triclinic Al3 As1 Ga3 P5 (space group P1, #1)
functional: GFN1-xTB (tight binding)
volume of the conventional unit cell: 263.9 Å³
number of formula units Z: 1
volume per atom: 21.99 Å³